Calculated properties

r2SCAN with spin–orbit coupling gives AgH<sub>4</sub>MoNS<sub>4</sub> [I-4, No. 82] (remark: The undoped crystal's own electrons and holes change the coefficient by 10 μV/K or more up to 10¹⁸ per cm³ at 900 K, and the second set's often at heavier doping and lower temperature too. Those values hang on the gap, and on giving electrons and holes the same relaxation time. r2SCAN usually makes a gap too narrow. HSE06 gives these bands a gap of 2.02 eV) an intrinsic electrical conductivity in the a direction divided by the relaxation time at 900 K of 0.0015 ×10¹⁸ per Ω m s and an undoped conductivity σ along lattice vector c divided by scattering time τ at 900 K of 0.0041 ×10¹⁸ per Ω m s. DFT (r2SCAN) predicts that TaNi9Si2 [P4/mmm] has a bulk elastic modulus of 239 GPa. DFT (r2SCAN) predicts that Hf<sub>4</sub>Mn<sub>3</sub>Ru [P4/mmm, No. 123] has a logarithmic volume derivative of the magnetic moment of 0.21 and a bulk modulus −V(∂P/∂V) of 144 GPa. HSE06 with spin–orbit coupling predicts that In0.5Ga0.5As0.25P0.75/In0.375Ga0.625P on GaAs(001) has a barrier height for electrons going from the first layer to the second layer of 0.177 eV, a barrier height for holes going from the first layer to the second layer of 0.142 eV, a computed band gap of the first layer of 1.63 eV and a computed band gap of the second layer of 1.95 eV. r2SCAN+rVV10 gives ClHg<sub>2</sub>In [Cmcm, No. 63] (remark: elastically unstable) a C11 of 31.8 GPa, a C12 of 19.9 GPa, a C13 of 29.0 GPa, a C22 of 36.6 GPa, a C23 of 22.0 GPa and a C33 of 31.1 GPa. LDA (VWN) predicts that MgZnAl [F-43m] has a D(E) averaged from about 0.2 eV below to about 0.2 eV above E<sub>F</sub> of 0.346 states/eV per atom and an average Fermi velocity of 9.977 10⁵ m/s. DFT (r2SCAN) predicts that alpha-O<sub>2</sub>Te [P4<sub>1</sub>2<sub>1</sub>2, No. 92] (at T = 300 K) has a lattice thermal conductivity (k<sub>L</sub>) of 3.2 W/m-K, a lattice contribution to thermal conductivity in the isotopically pure limit of 3.2 W/m-K, a lattice thermal conductivity including grain-boundary scattering (100 nm grains) of 2.6 W/m-K, a thermal diffusivity α (lattice only) of 1.5 mm²/s, a constant-volume heat capacity of 2.19 MJ/(m³ K) and a heat-capacity-weighted anharmonic phonon linewidth as a percentage of frequency of 3.2. Experiment gives O2Te (P41212) a thermal conductivity of 3 W/(m K) (paratellurite, single crystal). r2SCAN with spin–orbit coupling predicts that Zr3AlC2 MAX phase [P63/mmc] (remark: The undoped crystal's own electrons and holes change the coefficient by 10 μV/K or more up to 10²¹ per cm³ at 300 K, up to 10²¹ at 600 K and up to 10²¹ at 900 K, and the second set's often at heavier doping and lower temperature too. Those values hang on the overlap, and on giving electrons and holes the same relaxation time. r2SCAN can close a real gap. HSE06 gives these bands no gap) has an intrinsic Seebeck coefficient at room temperature of 7 μV K⁻¹, an intrinsic Seebeck coefficient at 600 K of 13 μV K⁻¹ and an intrinsic Seebeck coefficient at 900 K of 14 μV K⁻¹. r2SCAN+rVV10 predicts that CdPb<sub>4</sub>Se<sub>5</sub> [R-3m, No. 166] has a crystallographic density D<sub>x</sub> of 8.04 g/cm^3 and a cohesive energy of 3.39 eV atom⁻¹. DFT-PBEsol predicts that alpha-AlC<sub>2</sub>Ti<sub>3</sub> has an atomic volume of 12.4 A^3/atom. DFT (r2SCAN) predicts that Ir2CoSi [Cmcm] has a main component V<sub>zz</sub> of the EFG tensor at Co of 4.90 ×10²¹ V/m², a Co NQCC (absolute value) of 49.7 MHz, a highest Co NQR frequency of 10.6 MHz, a main component V<sub>zz</sub> of the EFG tensor at Si of 3.41 ×10²¹ V/m² and a Si quadrupolar asymmetry parameter η<sub>Q</sub> of 0.96. r2SCAN+rVV10 gives F<sub>8</sub>SeSi [P-1, No. 2] a crystallographic density D<sub>x</sub> of 2.90 g/cm^3, a decomposition energy ΔE<sub>d</sub> (compound minus competing phases) of 14 meV atom⁻¹ and a cohesive energy of 4.07 eV atom⁻¹. r2SCAN+rVV10 gives AsCs<sub>2</sub>PYb<sub>2</sub> [P4mm, No. 99] an interband part of Im ε(ω) at a photon energy of 3 eV of 3.9 and an interband part of Im ε(ω) at a photon energy of 5 eV of 6.6. DFT (r2SCAN) gives SbTi<sub>3</sub> [I4/mcm, No. 140] a titanium 3d occupation number per atom of 3.0, a centroid of the occupied Ti 3d PDOS (E<sub>F</sub> = 0) of -1.26 eV, an antimony 5s occupation number per atom of 1.5, a centroid of the occupied Sb 5s PDOS (E<sub>F</sub> = 0) of -10.34 eV, an antimony 5p occupation number per atom of 3.8 and a centroid of the occupied Sb 5p PDOS (E<sub>F</sub> = 0) of -3.76 eV. r2SCAN+rVV10 predicts that Ba5SiO4Br6 [C2/c] has a C46 of -2.7 GPa. DFT (r2SCAN) gives ZrMn6GaSn5 [P-6m2] a shear modulus of 55 GPa and an E-modulus of 131 GPa.